* Ca3AlO (Pm-3m): r²SCAN+rVV10 volume of the conventional unit cell (Z = 1) 111.8 Å³
* WAs (P6_3mc): PBE volume of the conventional unit cell (Z = 2) 70.02 Å³, volume per atom 17.51 Å³
* AgCu2 (Cmcm): EAM (force field) (remark: doubtful: it relaxed to a cell whose proportions differ from the given one's by over 8%) volume of the conventional unit cell 168.3 Å³, number of formula units Z 4
* Ta2Rh (I4/mcm): BLYP volume of the conventional unit cell (12 atoms) 214.0 Å³
* CdHg2ZnTe4 (P-4m2): Stillinger-Weber (force field) volume of the conventional unit cell 258.7 Å³, number of atoms in the cell 8
* Ca8AgIn2 (C2/m): r2SCAN volume of the conventional unit cell 727.1 Å³, number of formula units Z 2, volume per atom 33.05 Å³
* Ni6Au3ZnCu2 (C2/m): r2SCAN (remark: doubtful) volume of the conventional unit cell 302.7 Å³, number of atoms in the cell 24
* Sc3P2Te (P6_3/mmc): r2SCAN volume of the conventional unit cell (Z = 2) 249.1 Å³